Calculated properties

Within r2SCAN + SOC, RbBe2CrF8 [R-3] is found to have a magnetocrystalline anisotropy K of -0.027 MJ/m³, a magneto-crystalline anisotropy energy E_MCA of -0.027 meV per magnetic atom and a μ₀M_spin of 0.22 T. Within r2SCAN + SOC, Mn2Co2RhIrAl2 [P-4m2] is found to have a magnetocrystalline anisotropy K of -2.67 MJ/m³, a magneto-crystalline anisotropy energy E_MCA of -0.42 meV per magnetic atom and a μ₀M_spin of 0.97 T. VFe2Co [P4/mmm] was studied in r2SCAN + SOC, where its magnetocrystalline anisotropy K equals 0.15 MJ/m³, its magneto-crystalline anisotropy energy E_MCA equals 0.011 meV per magnetic atom, its μ₀H_a equals 0.30 T, its κ (magnetic hardness) equals 0.35, its theoretical (BH)_max equals 222 kJ/m³ and its μ₀M_spin equals 1.24 T. Within r2SCAN + SOC, V2CSb [R-3m] is found to have a magnetocrystalline anisotropy K of 0.62 MJ/m³ and a magneto-crystalline anisotropy energy E_MCA of 0.11 meV per magnetic atom. Within r2SCAN + SOC, PbMn(PO4)2 [C2/m] is found to have a magnetocrystalline anisotropy K of 0.056 MJ/m³ and a magneto-crystalline anisotropy energy E_MCA of 0.052 meV per magnetic atom. KRuCl6 [R-3] was studied in r2SCAN + SOC, where its magnetocrystalline anisotropy K equals 0.30 MJ/m³ and its magneto-crystalline anisotropy energy E_MCA equals 0.37 meV per magnetic atom. Within r2SCAN + SOC, V6Mn5Ir [Immm] is found to have a magnetocrystalline anisotropy K of 1.34 MJ/m³, a magneto-crystalline anisotropy energy E_MCA of 0.12 meV per magnetic atom and a μ₀M_spin of 0.09 T. Ni2Rh5Ir2 [P-1] was studied in r2SCAN + SOC, where its magnetocrystalline anisotropy K equals 1.85 MJ/m³, its magneto-crystalline anisotropy energy E_MCA equals 0.69 meV per magnetic atom, its μ₀H_a equals 18 T, its κ (magnetic hardness) equals 6.05, its theoretical (BH)_max equals 13 kJ/m³ and its μ₀M_spin equals 0.25 T. Within r2SCAN + SOC, CaFeNiAs2 [I-4m2] is found to have a magnetocrystalline anisotropy K of -0.30 MJ/m³ and a magneto-crystalline anisotropy energy E_MCA of -0.16 meV per magnetic atom. Within r2SCAN + SOC, MnPt9Zn2 [P4/mmm] is found to have a magnetocrystalline anisotropy K of -0.64 MJ/m³, a magneto-crystalline anisotropy energy E_MCA of -0.71 meV per magnetic atom and a μ₀M_spin of 0.27 T. CaFe4O6 [Cmcm] was studied in r2SCAN + SOC, where its magnetocrystalline anisotropy K equals 0.59 MJ/m³ and its magneto-crystalline anisotropy energy E_MCA equals 0.11 meV per magnetic atom. V4MoSe10 [R3m] was studied in r2SCAN + SOC, where its magnetocrystalline anisotropy K equals -0.78 MJ/m³ and its magneto-crystalline anisotropy energy E_MCA equals -0.37 meV per magnetic atom. Within r2SCAN + SOC, MnScN2 [C2/m] is found to have a magnetocrystalline anisotropy K of 0.30 MJ/m³ and a magneto-crystalline anisotropy energy E_MCA of 0.077 meV per magnetic atom. Within r2SCAN + SOC, Cs2TcBr6 [Fm-3m] is found to have a magnetocrystalline anisotropy K of 0.0040 MJ/m³. WCr3Ni12 [P4/mmm] was studied in r2SCAN + SOC, where its magnetocrystalline anisotropy K equals 0.38 MJ/m³, its magneto-crystalline anisotropy energy E_MCA equals 0.14 meV per magnetic atom, its μ₀H_a equals 1.7 T, its κ (magnetic hardness) equals 1.24, its theoretical (BH)_max equals 62 kJ/m³ and its μ₀M_spin equals 0.56 T. Within r2SCAN + SOC, FePd15Sn4 [P4/mmm] is found to have a magnetocrystalline anisotropy K of -0.21 MJ/m³, a magneto-crystalline anisotropy energy E_MCA of -0.41 meV per magnetic atom and a μ₀M_spin of 0.18 T. Within r2SCAN + SOC, Fe3(PO4)2(OH)2 [P21/c] is found to have a magnetocrystalline anisotropy K of 0.26 MJ/m³ and a magneto-crystalline anisotropy energy E_MCA of 0.098 meV per magnetic atom. V3Fe4Zn [R-3m] was studied in r2SCAN + SOC, where its magnetocrystalline anisotropy K equals 1.02 MJ/m³, its magneto-crystalline anisotropy energy E_MCA equals 0.092 meV per magnetic atom, its μ₀H_a equals 4.7 T, its κ (magnetic hardness) equals 2.06, its theoretical (BH)_max equals 60 kJ/m³ and its μ₀M_spin equals 0.55 T. Sr2MnTaO6 [I4/mmm] was studied in r2SCAN + SOC, where its magnetocrystalline anisotropy K equals 1.22 MJ/m³ and its magneto-crystalline anisotropy energy E_MCA equals 0.96 meV per magnetic atom.